According to PBEsol, a (100) film of calcium cobalt phosphide (CaCo2P2) (thickness: approx. 8 Å, indexing: ordered cell) has a density of states within about 0.2 eV of the Fermi energy of 0.817 states/eV per atom.
At the r²SCAN level, the Y-Ag-Zn compound YAg2Zn2 [I4/mmm, #139] (biaxially strained by -2.4% in the (110) plane) shows a density of states within about 0.2 eV of the Fermi energy of 0.499 states/eV per atom, a ΔE vs. the undeformed cell of 11.32 meV/atom and an average in-plane stress (tensile positive) of -4.071 GPa.